Calculated properties

According to r2SCAN meta-GGA, silver(I) selenite in #14 has a specific heat at constant volume at 298 K of 0.367 J/(g K). At the r2SCAN meta-GGA level, CuPdSe2 in P-1 shows a partial DOS of Cu 3d states at E<sub>F</sub> per eV and Cu atom of 0.35, a partial DOS of Pd 4d states at E<sub>F</sub> per eV and Pd atom of 0.22 and a partial DOS of Se 4p states at E<sub>F</sub> per eV and Se atom of 0.55. According to r2SCAN meta-GGA, RhPd<sub>5</sub> in #65 has a reflectivity at 450 nm of 69 %, a reflectivity at 550 nm of 72 %, a reflectivity at 633 nm of 73 % and a reflectivity at 650 nm of 74 %. According to r2SCAN+rVV10, P63/mmc NiSb(10-10) on P4/nmm NaMgAs(001) (remark: this method failed a lab check: work of separation) has a work of separation of 0.53 J m⁻². According to r2SCAN+rVV10, Ca<sub>3</sub>Ag<sub>2</sub>Zn<sub>2</sub>Sb<sub>4</sub> in #164 has an interband ε<sub>2</sub> at 0.5 eV of 3.0, an interband ε<sub>2</sub> at 0.75 eV of 1.1, an interband ε<sub>2</sub> at 1 eV of 0.85, an interband ε<sub>2</sub> at 1.25 eV of 0.52, an interband ε<sub>2</sub> at 1.5 eV of 1.5 and an interband ε<sub>2</sub> at 2 eV of 7.0. According to r2SCAN meta-GGA, CsCl-type YRh has a density of 7.99 g/cm³, an energy relative to competing phases of -81 meV/atom, an atomisation energy per atom of 5.65 eV/atom and a Fermi-level density of states of 0.44 per eV per atom. According to r2SCAN+rVV10, C12H19N3O3 in P21 has an E<sub>hull</sub> of 110 meV/atom, an atomisation energy per atom of 4.63 eV/atom and a density of 1.32 g/cm³. At the r2SCAN+rVV10 level, Y<sub>6</sub>Sb<sub>2</sub>PTe<sub>3</sub> in #12 shows an occupied P 3p band center relative to the Fermi level of -3.46 eV, a number of electrons in occupied 5s states per Te atom of 1.6, an occupied Te 5s band center relative to the Fermi level of -12.47 eV, a number of electrons in occupied 5p states per Te atom of 4.6 and an occupied Te 5p band center relative to the Fermi level of -4.11 eV. According to HSE06 + spin-orbit coupling, a Ge/Mg<sub>0.3125</sub>Zn<sub>0.6875</sub>Se heterostructure, coherently strained to (110)-oriented GaAs (remark: this method failed a lab check: barrier for electrons) has a CBM of the second layer relative to the first layer of 0.114 eV. At the r2SCAN meta-GGA level, K<sub>2</sub>LiMnH<sub>6</sub> in #225 shows a cell volume per atom of 12 A^3/atom. At the r2SCAN+rVV10 level, a Tl(0001)/B-terminated ScB<sub>2</sub>(11−21) stack shows a work of separation of 1.43 J m⁻², an interfacial work of adhesion (bounded above by 2γ of the metal) of 0.94 J m⁻², a contact angle of 0 ° and an equilibrium interface separation d<sub>eq</sub> of 2.14 Å. At the r2SCAN+rVV10 level, Gd<sub>6</sub>FeBi<sub>2</sub> in #189 shows a mean net atomic charge of Gd from Bader analysis of 0.98 e, a mean net atomic charge of Fe from Bader analysis of -2.15 e and a mean net atomic charge of Bi from Bader analysis of -1.87 e. At the the study of doping limits (r2SCAN, against HSE06's band edges) level, BaZn<sub>2</sub>O<sub>3</sub> in #36 shows an E<sub>pin</sub>(p-type) − E<sub>VBM</sub> of 0.42 eV and an n-type pinning energy below the CBM of 0.27 eV. According to r2SCAN with HSE06 band edges, carbon substituting for nitrogen in Ga<sub>3</sub>AlN<sub>4</sub> in #8 (on the 2a site, fractional coordinates 0.44, 0, 0.77) has a PL band width W(300 K) for electron capture by the 0 state of 0.45 eV. At the HSE06 hybrid DFT level, BeSeO4·4H2O in Cmce shows a calculated minimum direct band gap of 6.34 eV and a calculated band gap with SOC of 6.34 eV. At the r2SCAN meta-GGA level, Cu<sub>2</sub>AlBSe<sub>4</sub> in #82 (T = 600 K) shows a lattice component of thermal conductivity (κ<sub>l</sub>) of 2.4 W m⁻¹ K⁻¹, a lattice thermal conductivity without isotope scattering of 2.4 W m⁻¹ K⁻¹, a lattice thermal conductivity including grain-boundary scattering (100 nm grains) of 1.5 W m⁻¹ K⁻¹, a thermal diffusivity of the lattice of 1.1 mm²/s, a constant-volume heat capacity of 2.09 MJ/(m³ K) and a heat-capacity-weighted anharmonic linewidth (% of frequency) of 4.6. According to r2SCAN+rVV10, Mg<sub>2</sub>CdS<sub>3</sub> in #9 has a K<sub>0</sub> of 61 GPa. At the r2SCAN+U and HSE06 level, RbFeF<sub>3</sub> in #65 shows a clamped-ion dielectric permittivity ε(∞) of 2.33, an ionic permittivity of 4.52, an optical index n of 1.53, a double refraction of 0.015, an optical reflectivity at photon energies below E<sub>g</sub> of 0.044 and an electronic polarizability α<sub>e</sub> of 5.33 Å³ per formula unit. At the DFT (PBEsol) level, PtPdSi<sub>2</sub> in #11 shows a cell volume per atom of 15 A^3/atom. According to r2SCAN meta-GGA, NiGaGe(100) surface in #216 (non-spin-polarized) has a WF of 4.5 eV. At the r2SCAN+rVV10 level, K<sub>5</sub>NaBr<sub>6</sub> in #12 shows a number of electrons in occupied 3p states per K atom of 6.0, a K 3p-band center vs. VBM (occupied states) of -11.44 eV, a number of electrons in occupied 4p states per Br atom of 5.8 and a Br 4p-band center vs. VBM (occupied states) of -0.56 eV. At the r2SCAN meta-GGA level, HfAlB4 in P6/mmm shows a density of states at the Fermi energy including spin-orbit interaction of 0.21 per eV per atom and a cohesive energy E<sub>c</sub> including the spin-orbit interaction of 6.21 eV/atom. According to r2SCAN with HSE06 band edges, Gd on Zn's site in Cs3ZnH5 in I4/mcm (in equilibrium with the phases into which the crystal would decompose) has an E<sub>form</sub> (E<sub>F</sub> at midgap) of 2.29 eV. At the DFT (PBEsol) level, Ti<sub>2</sub>W<sub>3</sub>CN<sub>4</sub> in #156 shows a ΔH<sub>f</sub> of -0.9 eV/atom. According to HSE06 hybrid DFT, NiP<sub>5</sub>O<sub>14</sub> in #14 has a maximum magnitude of the atomic-sphere moment μ(Ni) of 1.79 μB and a maximum magnitude of the atomic-sphere moment μ(O) of 0.36 μB. At the r2SCAN meta-GGA level, Zr<sub>2</sub>CuAl in #123 shows a principal EFG component V<sub>zz</sub> at the Zr site of 0.20 ×10²¹ V/m², a η<sub>Q</sub>(Zr) of 0.00, a magnitude of the Zr quadrupole coupling constant of 0.837 MHz, a highest-frequency Zr NQR line of 0.251 MHz, a principal EFG component V<sub>zz</sub> at the Cu site of -0.43 ×10²¹ V/m² and a η<sub>Q</sub>(Cu) of 0.00. At the r2SCAN meta-GGA level, FrRb(O<sub>2</sub>)<sub>2</sub> in #12 shows an average electron effective mass of 2.70 m₀. At the r2SCAN meta-GGA level, Ag3Mg2AsO6 in P3112 shows a ΔH<sub>f</sub> of -1.6 eV/atom. According to PET-MAD-S 1.6 (machine-learned potential), NbTiMo<sub>4</sub> in #156 (remark: without LO-TO splitting) has a highest optical phonon frequency at Γ of 247 cm-1. At the r2SCAN meta-GGA level, RbEuZrF<sub>7</sub> in #63 shows a calculated energy band gap of 0.5 eV. At the PET-OMAD-S (machine-learned potential) level, TiZnAl in #71 shows a cell volume per atom of 15 A^3/atom. According to r2SCAN + spin-orbit coupling, electron transport in Ba<sub>5</sub>Sb<sub>2</sub>O<sub>2</sub> in #123 (remark: The undoped crystal's own electrons and holes change the coefficient by 10 μV/K or more up to 10¹⁸ per cm³ at 600 K and up to 10¹⁹ at 900 K, and the second set's often at heavier doping and lower temperature too. Those values hang on the gap, and on giving electrons and holes the same relaxation time. r2SCAN usually makes a gap too narrow. HSE06 gives these bands a gap of 0.68 eV) has an absolute Seebeck coefficient S(T = 300 K) at doping level N = 1e+18 cm⁻³ of -339 μV/K, an absolute Seebeck coefficient S(T = 300 K) at doping level N = 1e+19 cm⁻³ of -161 μV/K and an absolute Seebeck coefficient S(T = 300 K) at doping level N = 1e+20 cm⁻³ of -52 μV/K.